First-principles data

BaCaScGaSnO₃ (space group P4/nmm, No. 129)
functional: r2SCAN
unit cell volume (16 atoms): 290.6 Å³

CaLaAlO4 (space group I4mm)
functional: r2SCAN
unit cell volume (14 atoms): 169.1 Å³

lanthanum zinc pentaborate (space group P2₁/c, No. 14)
functional: r2SCAN
unit cell volume (68 atoms): 636.5 Å³
volume per atom: 9.360 Å³

NaMg₂AlSe₃S (space group Cm, No. 8)
functional: MACE-MPA-0 (machine-learned potential)
unit cell volume (Z = 2): 417.3 Å³